Within DFT-PBE, F₄MnPb (Cmc2₁, No. 36) is found to have a volume of the unit cell (Z = 4) of 376.8 Å³.

Within r2SCAN+rVV10, AgI₂K (P4̄2₁m, No. 113) is found to have a cell volume (8 atoms) of 312.9 Å³ and a volume per atom of 39.11 Å³.

Within PET-MAD-S 1.6 (machine-learned potential), Ge₃Se₆Sn₂ (C2, No. 5) is found to have a cell volume V (Z = 2) of 564.4 Å³.

Within DFT (r2SCAN), Au₂Pd₇Ta₃ (I4/mmm, No. 139) is found to have a unit cell volume (24 atoms) of 374.2 Å³.

Within PET-MAD-S 1.6+D3(BJ) (machine-learned potential), Ba₅S₁₂Sr₃Zn₄ (Pm, No. 6) is found to have a unit-cell volume of 602.8 Å³, a number of formula units Z of 1 and a volume per atom of 25.12 Å³.

NaCl-type SbSn was studied in DFT-PBEsol, where its volume of the conventional unit cell (Z = 4) equals 225.2 Å³ and its volume per atom equals 28.16 Å³.

CuHgPdO4 (Imma) was studied in r2SCAN+U, where its unit cell volume (Z = 4) equals 344.7 Å³ and its volume per atom equals 12.31 Å³.

Within DFT-PBE, La₂Ni₅Si₄ (Fmmm, No. 69) is found to have a cell volume of 704.4 Å³, a number of formula units Z of 4 and a volume per atom of 16.01 Å³.

CSiV₂ (R3̄m, No. 166) was studied in PET-MAD-S 1.6 (machine-learned potential), where its volume of the unit cell (hexagonal axes, Z = 3) equals 136.4 Å³.

Within DFT-PBE, Co₂Ge₂La (I4/mmm, No. 139) is found to have a volume of the unit cell (Z = 2) of 172.7 Å³.

Co₃Fe₅P₄ (Pm, No. 6) was studied in DFT (r2SCAN), where its volume of the conventional unit cell (12 atoms) equals 130.4 Å³.

MoSe₄Zr (P6̄m2, No. 187) was studied in rev-vdW-DF2, where its unit cell volume equals 136.1 Å³ and its number of formula units Z equals 1.